Calculated properties

Calculations on monoclinic SrCa2N2 (#15) with r²SCAN yield a net magnetic moment per formula unit of 0.00 μB.
Calculations on cubic NiCo5Te8 (#216) with r²SCAN yield a total spin moment per formula unit of 1.24 μB.
Calculations on cubic AlFe2 (#227) with SCAN (remark: another spin order may be lower) yield a net moment per formula unit of 4.23 μB.
With HSE, we obtain for CaLu2S4 (Pnma) a magnetic moment per formula unit of 0.00 μB.
Calculations on tetrataenite (FeNi) with GGA-PBEsol yield a total magnetic moment per formula unit of 3.14 μB.
With r²SCAN, we obtain for W5Mn2B6 (Amm2) (remark: the magnetic order is undecided) a total magnetic moment of 0.00 μB per formula unit.
Calculations on tetragonal FeRhPd (#129) with BLYP (remark: another spin order may be lower) yield a magnetic moment of 3.20 μB per formula unit.
Calculations on trigonal TiFeBe4 (#164) with r²SCAN yield a magnetic moment per formula unit of 0.81 μB.
With r²SCAN, we obtain for tetragonal LiAuF4 (#124) a net moment per formula unit of 0.00 μB.
Calculations on LiMn2AlO6 (R3) with r²SCAN+U yield a magnetic moment of 6.0 μB per formula unit.
Calculations on hexagonal Ba3BiBO3 (#194) with r²SCAN+rVV10 yield a magnetic moment per formula unit of 0.00 μB.
Calculations on spinel CdCr2S4 (#227) with WC yield a total spin moment of 6.00 μB/formula unit.
Calculations on orthorhombic YScGa4 (#44) with r²SCAN yield a total magnetic moment per formula unit of 0.00 μB.
With HISS, we obtain for tetragonal CrNb2CN2 (#139) (remark: another spin order may be lower) a net moment per formula unit of 2.12 μB.
With r²SCAN, we obtain for rhombohedral KZn4As3 (#166) a total spin moment of 0.00 μB/formula unit.
Calculations on rhombohedral HfNiH3 (#167) with r²SCAN yield a total magnetic moment of 0.00 μB per formula unit.
With LDA, we obtain for orthorhombic Mn2Hg2S3Te (#47) (remark: not the ground state) a total magnetic moment of 9.68 μB per formula unit.
Calculations on trigonal LaScMn2O6 (#164) with GGA-PBE (remark: another spin order may be lower) yield a net magnetic moment of 8.0 μB/formula unit.
Calculations on LuYGaSbO7 (P4122) with r²SCAN yield a net moment per formula unit of 0.00 μB.
With PBE+rVV10L, we obtain for cubic RuNi2Ga (#225) (remark: another spin order may be lower) a net moment of 1.21 μB/formula unit.
With r²SCAN0, we obtain for K2FeGe3Se8 (P21) a net magnetic moment of 0.00 μB/formula unit.
With r²SCAN+U, we obtain for NiSc2O4 (P4122) a net moment of 0.00 μB per formula unit.
With r²SCAN+rVV10, we obtain for Sc2S5 (C2/c) a total magnetic moment of 0.00 μB per formula unit.
With GGA-PBE, we obtain for TmAu3 (Pmmn) (remark: 4f moments left out) a net moment of 0.00 μB/formula unit.
Calculations on vaterite LuBO3 (C2/c) with PBE0 yield a net magnetic moment per formula unit of 0.00 μB.
Calculations on cubic Ba2EuMoO6 (#225) with r²SCAN yield a total spin moment of 7.0 μB per formula unit.
Calculations on cubic MgMnRhPt (#216) with PBEsol+SOC yield a magnetic moment per formula unit of 4.21 μB.
Calculations on ThMn3Al2 (Cmmm) with r²SCAN yield a total spin moment of 3.43 μB/formula unit.
With GGA-PBEsol, we obtain for orthorhombic K2CoTiO4 (#25) a net moment per formula unit of 0.25 μB.
With r²SCAN, we obtain for AuMoN (P21/m) a magnetic moment of 0.00 μB per formula unit.
With HSE, we obtain for CuBe2AlTe3Se (P1) a total magnetic moment of 0.00 μB/formula unit.
Calculations on monoclinic Co4NiPt4Cu (#8) with GGA-PBEsol (remark: another spin order may be lower) yield a net magnetic moment of 9.17 μB per formula unit.